LiPdS (P4/nmm) / DFT (r2SCAN) / volumetric mass density: 5.16 g cm⁻³ / cohesive energy per atom: 3.51 eV per atom / density of states at the Fermi level: 0.554 per eV per atom
FeCr2Se4 (C2/m, No. 12) / DFT (r2SCAN) / volumetric mass density: 5.76 g cm⁻³ [measured: density 5.71 g/cm³ (monoclinic, NiAs-related, X-ray)]
Ba(N3)2 (barium azide) (P2_1/m, No. 11) / DFT (r2SCAN) / volumetric mass density: 3.23 g cm⁻³ / E_hull (compound itself excluded from the hull): 61 meV atom⁻¹ / cohesive energy per atom: 4.63 eV per atom [measured: density 3.22 g/cm³]
CsRbPo2O5 (Amm2) / DFT (r2SCAN) / volumetric mass density: 6.43 g cm⁻³ / cohesive energy per atom: 3.51 eV per atom
perovskite NaVF3 / r²SCAN+rVV10 / volumetric mass density: 3.65 g cm⁻³ / E_hull (compound itself excluded from the hull): -9 meV atom⁻¹ / cohesive energy per atom: 4.80 eV per atom
Na2Sr2Pd (I4/mmm, No. 139) / DFT (r2SCAN) / volumetric mass density: 3.03 g cm⁻³ / E_hull (compound itself excluded from the hull): 47 meV atom⁻¹ / cohesive energy per atom: 2.20 eV per atom / density of states at the Fermi level: 0.44 per eV per atom
Ba3Cu2 (P-6m2, No. 187) / DFT (r2SCAN) / volumetric mass density: 4.28 g cm⁻³ / cohesive energy per atom: 2.80 eV per atom / density of states at the Fermi level: 0.76 per eV per atom
ThBe2Ge2 (I4/mmm, No. 139) / DFT-PBEsol / volumetric mass density: 8.13 g cm⁻³ / density of states at the Fermi level: 0.29 per eV per atom
CsCl-type zirconium cobalt / DFT-PBE / volumetric mass density: 7.64 g cm⁻³ / E_hull (compound itself excluded from the hull): 35 meV atom⁻¹ / cohesive energy per atom: 5.91 eV per atom / density of states at the Fermi level: 0.72 per eV per atom [measured: density 7.7 g/cm³]
BaAu2S2 (I4_1/amd, No. 141) / DFT-PBE / volumetric mass density: 7.12 g cm⁻³ / E_hull (compound itself excluded from the hull): -60 meV atom⁻¹ / cohesive energy per atom: 3.79 eV per atom
Li4Mn2Sb3 (Imm2, No. 44) / DFT (r2SCAN) / volumetric mass density: 4.11 g cm⁻³ / E_hull (compound itself excluded from the hull): 46 meV atom⁻¹ / cohesive energy per atom: 2.77 eV per atom / density of states at the Fermi level: 0.24 per eV per atom
BeFe2O4 (beryllium ferrite) (Pnma, No. 62) / DFT (r2SCAN) / volumetric mass density: 4.69 g cm⁻³ / E_hull (compound itself excluded from the hull): 52 meV atom⁻¹ / cohesive energy per atom: 5.50 eV per atom
Ba2ZnBr6 (R-3) / DFT (r2SCAN) / volumetric mass density: 4.83 g cm⁻³ / cohesive energy per atom: 3.48 eV per atom
MgBeTe2 (Pna2_1, No. 33) / DFT (r2SCAN) / volumetric mass density: 4.31 g cm⁻³ / E_hull (compound itself excluded from the hull): 37 meV atom⁻¹ / cohesive energy per atom: 3.24 eV per atom
Cu4Mn3O8 (P2/m, No. 10) / DFT (r2SCAN) / volumetric mass density: 4.96 g cm⁻³ / E_hull (compound itself excluded from the hull): 21 meV atom⁻¹ / cohesive energy per atom: 4.60 eV per atom
SiPN3 (C2/m, No. 12) / DFT (r2SCAN) / volumetric mass density: 4.00 g cm⁻³ / E_hull (compound itself excluded from the hull): 103 meV atom⁻¹ / cohesive energy per atom: 5.20 eV per atom
Ga2PSb (P-4m2) / DFT-PBEsol / volumetric mass density: 5.039 g cm⁻³ / ⟨dNN⟩: 2.459 angstrom / lattice constant a: 4.078 angstrom / cell parameter along the c axis: 5.790 angstrom / mean distance between the antimony site and the 4 closest atoms: 2.593 angstrom
Li4Cr3F12 (P-1, No. 2) / r²SCAN+U / volumetric mass density: 3.52 g cm⁻³ / E_hull (compound itself excluded from the hull): 1 meV atom⁻¹
BaCd2P2 (P-3m1, No. 164) / DFT (r2SCAN) / volumetric mass density: 5.47 g cm⁻³ / E_hull (compound itself excluded from the hull): -85 meV atom⁻¹ / cohesive energy per atom: 2.95 eV per atom
MoFeP2 (P6_3/mmc, No. 194), non-spin-polarized / DFT (r2SCAN) / volumetric mass density: 6.80 g cm⁻³ / cohesive energy per atom: 4.74 eV per atom / density of states at the Fermi level: 0.59 per eV per atom
Hf3GeC2 (P6_3/mmc, No. 194) / DFT (r2SCAN) / volumetric mass density: 11.87 g cm⁻³ / E_hull (compound itself excluded from the hull): -8 meV atom⁻¹ / cohesive energy per atom: 7.35 eV per atom / density of states at the Fermi level: 0.25 per eV per atom
Sr2Ca5N10 (C2/m, No. 12) / DFT (r2SCAN) / volumetric mass density: 3.38 g cm⁻³ / E_hull (compound itself excluded from the hull): 37 meV atom⁻¹ / cohesive energy per atom: 4.33 eV per atom / density of states at the Fermi level: 0.34 per eV per atom
LaTiTaO6 (P312, No. 149) / DFT (r2SCAN) / volumetric mass density: 6.32 g cm⁻³ / E_hull (compound itself excluded from the hull): 21 meV atom⁻¹ / cohesive energy per atom: 7.19 eV per atom
PON (phosphorus oxynitride) (Cc, No. 9) / DFT (r2SCAN) / volumetric mass density: 2.69 g cm⁻³ / E_hull (compound itself excluded from the hull): -53 meV atom⁻¹ / cohesive energy per atom: 4.95 eV per atom
BiHgOBr (P4/nmm, No. 129) / r²SCAN+rVV10 / volumetric mass density: 9.10 g cm⁻³ / E_hull (compound itself excluded from the hull): 39 meV atom⁻¹ / cohesive energy per atom: 2.84 eV per atom
Tl2TeBr6 (I4/m, No. 87) / DFT (r2SCAN) / volumetric mass density: 5.52 g cm⁻³ / E_hull (compound itself excluded from the hull): 7 meV atom⁻¹ / cohesive energy per atom: 2.30 eV per atom
Na2Be5P4 (P-4m2, No. 115) / DFT (r2SCAN) / volumetric mass density: 2.24 g cm⁻³ / cohesive energy per atom: 3.60 eV per atom
PbZnIn2Se4 (I222, No. 23) / r²SCAN+rVV10 / volumetric mass density: 6.85 g cm⁻³ / cohesive energy per atom: 3.19 eV per atom / density of states at the Fermi level: 0.036 per eV per atom
Eu2Rh2Ge (Immm) / DFT-PBE / volumetric mass density: 8.94 g cm⁻³ / cohesive energy per atom: 4.47 eV per atom / density of states at the Fermi level: 1.28 per eV per atom
InAl2SbAs2 (I-4m2, No. 119) / DFT-PBEsol / volumetric mass density: 4.567 g cm⁻³ / ⟨dNN⟩: 2.543 angstrom / lattice constant a: 4.227 angstrom / cell parameter along the c axis: 17.93 angstrom / mean distance between the antimony site and the 4 closest atoms: 2.640 angstrom
LaPt4Si2 (P4_2/mnm, No. 136) / DFT (r2SCAN) / volumetric mass density: 13.56 g cm⁻³ / E_hull (compound itself excluded from the hull): 122 meV atom⁻¹ / cohesive energy per atom: 6.11 eV per atom / density of states at the Fermi level: 0.52 per eV per atom
NaAlSi (P4/nmm, No. 129) / DFT (r2SCAN) / volumetric mass density: 2.10 g cm⁻³ / cohesive energy per atom: 3.26 eV per atom / density of states at the Fermi level: 0.126 per eV per atom